r2SCAN predicts that BeAl2SiN4 in Pc (temperature: 300) has a maximum directional lattice thermal conductivity at 300 K from the Boltzmann transport equation with r2SCAN of 127.38 W/mK, a Tr(κ$_L$)/3 of the isotopically pure material at 300 K (BTE, r2SCAN functional) of 117.40 W/mK, a four-phonon contribution to the total scattering rate of heat-carrying phonons at 300 K (BTE, r2SCAN) of 1.5 %, a cutoff MFP giving half of the total lattice thermal conductivity at 300 K by the BTE with the r2SCAN meta-GGA of 244.1 nm, a phononic thermal conductivity κ$_{ph}$ parallel to the crystallographic a axis at 300 K from the BTE at the r2SCAN level of 124.45 W/mK and a κ$_{ph}$(300 K) parallel to b from the Peierls–Boltzmann equation at the r²SCAN level of 102.35 W/mK. r²SCAN+rVV10 gives a random alloy of W$_{0.75}$Cr$_{0.25}$Te$_2$ in No. 194 a mean nearest-neighbour W–Te distance of 2.73 Å and a mean nearest-neighbour Cr–Te distance of 2.69 Å. r2SCAN gives monoclinic Zr$_4$Fe$_2$Al$_5$ in No. 10 a formation enthalpy of -0.32 eV atom⁻¹. r²SCAN+U gives triclinic BiCrGeO$_5$ in No. 2 a m$_e$* of 0.75 m0. r2SCAN gives tetragonal La$_2$Ni$_4$GaSb$_3$ in No. 115 a partial DOS of Sb 5p states at E$_F$ per eV and Sb atom of 0.27. r2SCAN gives monoclinic Mg$_8$IrPt$_2$ in No. 12 a reflectivity at 450 nm of 56 %, a reflectivity at 550 nm of 61 %, a reflectivity at 633 nm of 68 % and a reflectivity at 650 nm of 69 %. r2SCAN predicts that RhPt2Ga2 in P-3m1 has a reflectivity at 450 nm of 53 %, a reflectivity at 550 nm of 57 %, a reflectivity at 633 nm of 58 % and a reflectivity at 650 nm of 59 %. PBEsol+DMFT predicts that hexagonal ZrVPt$_4$Ga$_2$ in No. 187 ((1+1) SL) has a largest paramagnetic-state d-shell local moment at long times of 0.865 μB, an instantaneous d-shell moment (maximum over sites) of 2.170 μB and a mass enhancement factor of 1.535. PBEsol gives Nb3Cr3Ge2 in R32 a density ρ of 8.508 g cm⁻³, an average distance from each atom to its closest neighbor of 2.478 Å, an a of 6.841 Å, a cell length c of 8.378 Å and a ⟨d⟩ from the Nb site to its 14 NNs of 2.816 Å. r2SCAN predicts that orthorhombic CoPdGe$_2$ in No. 26 has an average QTAIM charge of Co of -0.09 e, an average QTAIM charge of Pd of -0.39 e and an average QTAIM charge of Ge of 0.24 e. r²SCAN+rVV10 with HSE06 band edges gives the point defect Se$_{\mathrm{W}}$ in hexagonal WSeS in No. 187 (Wyckoff position 1d (1/3, 2/3, 0.5)) an acceptor ionization energy (0/-) of 0.99 eV and a (0/-) thermodynamic transition level below the conduction band edge of 0.19 eV. r2SCAN gives La2GaAl2Si in P-6m2 a bulk modulus of 75 GPa. r²SCAN+U+rVV10 gives orthorhombic NiTeO$_4$ in No. 74 a m$_e$* of 0.40 m0. HSE06 predicts that triclinic C$_5$H$_{13}$N$_3$O$_4$S in No. 2 has a theoretical E$_{gap}$ of 4.20 eV. r²SCAN+rVV10 with HSE06 band edges gives a film of Ag (001) on corundum-structured Ga$_2$O$_3$ (0001) a Schottky barrier to the conduction band of 1.47 eV. r²SCAN+rVV10 gives monoclinic Cd$_2$SiTe$_4$ in No. 7 a total magnetic moment per atom of 0.00 μB per atom. r2SCAN gives tetragonal LaRh$_2$Al$_2$ in No. 139 a ρ × λ (worst axis) of 79.1 ×10⁻¹⁶ Ω m². r2SCAN gives orthorhombic SrAgZn in No. 44 a bulk modulus of 40 GPa. r2SCAN gives ZrPd4Al3 in R-3m a Drude plasma frequency of 5.24 eV, a square root of the mean-square Fermi velocity of 5.56 ×10⁵ m/s, a ρ$_0$ × λ of 10.6 ×10⁻¹⁶ Ω m², a plasma frequency along the direction where it is lowest of 4.97 eV, an ω$_p$,max of 5.36 eV and a figure of merit ρλ along the optimal transport axis of 10.4 ×10⁻¹⁶ Ω m². r²SCAN shifted to the HSE06 gap predicts that orthorhombic Al$_5$P$_3$S$_3$ in No. 25 has a theoretical onset energy in excess of the band gap E$_g$ of 1.46 eV, a photon energy at which the direct absorption coefficient reaches 10 μm⁻¹ of 4.41 eV, a direct absorption coefficient at 589 nm of 0.00 per μm and a photovoltaic efficiency limit of a 0.5 μm film from direct optical transitions of 0.4 %. PET-OMat-S+D3(BJ) (machine-learned potential) predicts that a sheet of monoclinic In$_4$S$_3$Se$_3$ in No. 6 (1L) has a cleavage energy E$_{cl}$ of 0.39 J/m2. r2SCAN gives cubic Ta$_6$RhAu in No. 200 a stiffness matrix element C$_{11}$ of 443 GPa, a stiffness matrix element C$_{12}$ of 119 GPa and a stiffness matrix element C$_{44}$ of 77.0 GPa. r²SCAN+rVV10 shifted to the HSE06 gap predicts that Rb4OI2 in I4/mmm has a static refractive index n(0) of 1.70, a high-frequency dielectric constant of 2.89, a refractive index at a wavelength of 589 nm of 1.76, a long-wavelength birefringence of 0.027, a Δn(589 nm) of 0.024 and a photon energy at which the direct absorption coefficient reaches 1 μm⁻¹ of 2.62 eV. HSE06 gives hexagonal CaCdSn in No. 189 a theoretical E$_{gap}$ of 0.00 eV.